{"compound": "tetragonal MnAlSi", "space_group": "P4/nmm, #129", "system": "(001) facet, without spin polarization", "method": "r²SCAN", "WF [eV]": 3.04}
{"compound": "MnRhAs2", "space_group": "Pmc21", "system": "(001) surface, ending in As over As", "method": "r²SCAN", "WF [eV]": 5.23}